Computed values

CoAsTe (#198), carriers: holes, per-atom: 0.05 by DFT (r2SCAN) -> r2SCAN superconducting transition temperature at a doping of 0.05 holes per atom 6.0 K, T_c (anisotropic, r2SCAN, 0.05 holes/atom) 5.6 K, r2SCAN electron-phonon coupling constant λ at a doping of 0.05 holes per atom 0.68, Allen–Dynes log-average phonon frequency (0.05 holes/atom, r2SCAN) 16.9 meV